Within HSE06+SOC, free holes in GaInBa₂S₅ (#36) is found to have a thermopower S with 1e+18 carriers/cm³ at 300 K of 536 uV/K, a thermopower S with 1e+19 carriers/cm³ at 300 K of 341 uV/K, a thermopower S with 1e+20 carriers/cm³ at 300 K of 168 uV/K and a thermopower S with 1e+21 carriers/cm³ at 300 K of 62 uV/K.
N-type conduction in half-Heusler PdYSb was studied in HSE06+SOC, where its thermopower S with 1e+18 carriers/cm³ at 300 K equals -581 uV/K, its thermopower S with 1e+19 carriers/cm³ at 300 K equals -387 uV/K, its thermopower S with 1e+20 carriers/cm³ at 300 K equals -192 uV/K and its thermopower S with 1e+21 carriers/cm³ at 300 K equals -47 uV/K.
Within r2SCAN+SOC, holes in Cd2GeP4 (Pnma) (remark: The undoped crystal's own electrons and holes change the coefficient by 10 μV/K or more up to 10¹⁸ per cm³ at 900 K, and the second set's often at heavier doping and lower temperature too. Those values hang on the gap, and on giving electrons and holes the same relaxation time. r2SCAN usually makes a gap too narrow. HSE06 gives these bands a gap of 1.26 eV) is found to have a thermopower S with 1e+18 carriers/cm³ at 300 K of 493 uV/K, a thermopower S with 1e+19 carriers/cm³ at 300 K of 300 uV/K, a thermopower S with 1e+20 carriers/cm³ at 300 K of 131 uV/K and a thermopower S with 1e+21 carriers/cm³ at 300 K of 41 uV/K.
Holes in BaMo2TeO9 (P21) was studied in r2SCAN+SOC (remark: The holes are so heavy that they may hop rather than move in bands, which the calculation assumes), where its thermopower S with 1e+18 carriers/cm³ at 300 K equals 721 uV/K, its thermopower S with 1e+19 carriers/cm³ at 300 K equals 523 uV/K, its thermopower S with 1e+20 carriers/cm³ at 300 K equals 325 uV/K and its thermopower S with 1e+21 carriers/cm³ at 300 K equals 133 uV/K.
Within r2SCAN+SOC, n-type conduction in Zn₂MoO₇Te (#4) is found to have a thermopower S with 1e+18 carriers/cm³ at 300 K of -620 uV/K, a thermopower S with 1e+19 carriers/cm³ at 300 K of -423 uV/K, a thermopower S with 1e+20 carriers/cm³ at 300 K of -238 uV/K and a thermopower S with 1e+21 carriers/cm³ at 300 K of -107 uV/K.
Within r2SCAN+SOC, free holes in NdCsTe₂ (#166) is found to have a thermopower S with 1e+18 carriers/cm³ at 300 K of 405 uV/K, a thermopower S with 1e+19 carriers/cm³ at 300 K of 217 uV/K, a thermopower S with 1e+20 carriers/cm³ at 300 K of 82 uV/K and a thermopower S with 1e+21 carriers/cm³ at 300 K of 27 uV/K.
Within HSE06+SOC, n-type conduction in CdCu₂GeSeS₃ (#8) is found to have a thermopower S with 1e+18 carriers/cm³ at 300 K of -261 uV/K, a thermopower S with 1e+19 carriers/cm³ at 300 K of -100 uV/K and a thermopower S with 1e+20 carriers/cm³ at 300 K of -28 uV/K.
Within HSE06+SOC, free holes in PtLi₂H₆ (#225) is found to have a thermopower S with 1e+18 carriers/cm³ at 300 K of 707 uV/K, a thermopower S with 1e+19 carriers/cm³ at 300 K of 509 uV/K, a thermopower S with 1e+20 carriers/cm³ at 300 K of 317 uV/K and a thermopower S with 1e+21 carriers/cm³ at 300 K of 146 uV/K.
N-type conduction in Bi₂HoO₄Cl (#123) was studied in hybrid DFT (HSE06), where its thermopower S with 1e+18 carriers/cm³ at 300 K equals -335 uV/K, its thermopower S with 1e+19 carriers/cm³ at 300 K equals -153 uV/K and its thermopower S with 1e+20 carriers/cm³ at 300 K equals -42 uV/K.
Holes in anorpiment (As2S3) (P-1) was studied in r2SCAN+SOC, where its thermopower S with 1e+18 carriers/cm³ at 300 K equals 548 uV/K, its thermopower S with 1e+19 carriers/cm³ at 300 K equals 350 uV/K, its thermopower S with 1e+20 carriers/cm³ at 300 K equals 163 uV/K and its thermopower S with 1e+21 carriers/cm³ at 300 K equals 37 uV/K.
Within r2SCAN+SOC, free holes in C₁₄H₂₈N₂O₁₂Zn (#2) (remark: The holes are so heavy that they may hop rather than move in bands, which the calculation assumes) is found to have a thermopower S with 1e+18 carriers/cm³ at 300 K of 719 uV/K, a thermopower S with 1e+19 carriers/cm³ at 300 K of 520 uV/K, a thermopower S with 1e+20 carriers/cm³ at 300 K of 321 uV/K and a thermopower S with 1e+21 carriers/cm³ at 300 K of 109 uV/K.
Electrons in Ga2S3 (R-3m) was studied in HSE06+SOC, where its thermopower S with 1e+18 carriers/cm³ at 300 K equals -432 uV/K, its thermopower S with 1e+19 carriers/cm³ at 300 K equals -240 uV/K, its thermopower S with 1e+20 carriers/cm³ at 300 K equals -85 uV/K and its thermopower S with 1e+21 carriers/cm³ at 300 K equals -27 uV/K.
Electrons in Tm(OH)2Cl (P21/m) was studied in r2SCAN+SOC, where its thermopower S with 1e+18 carriers/cm³ at 300 K equals -500 uV/K, its thermopower S with 1e+19 carriers/cm³ at 300 K equals -304 uV/K, its thermopower S with 1e+20 carriers/cm³ at 300 K equals -130 uV/K and its thermopower S with 1e+21 carriers/cm³ at 300 K equals -40 uV/K.
Within r2SCAN+SOC, holes in CsCl-type RbBr (Pm-3m) is found to have a thermopower S with 1e+18 carriers/cm³ at 300 K of 745 uV/K, a thermopower S with 1e+19 carriers/cm³ at 300 K of 547 uV/K, a thermopower S with 1e+20 carriers/cm³ at 300 K of 352 uV/K and a thermopower S with 1e+21 carriers/cm³ at 300 K of 177 uV/K.
N-type conduction in AgKF₄ (#140) was studied in HSE06+SOC (remark: The electrons are so heavy that they may hop rather than move in bands, which the calculation assumes), where its thermopower S with 1e+18 carriers/cm³ at 300 K equals -748 uV/K, its thermopower S with 1e+19 carriers/cm³ at 300 K equals -550 uV/K, its thermopower S with 1e+20 carriers/cm³ at 300 K equals -352 uV/K and its thermopower S with 1e+21 carriers/cm³ at 300 K equals -162 uV/K.
N-type conduction in CdTe (#181) was studied in HSE06+SOC, where its thermopower S with 1e+18 carriers/cm³ at 300 K equals -174 uV/K and its thermopower S with 1e+19 carriers/cm³ at 300 K equals -53 uV/K.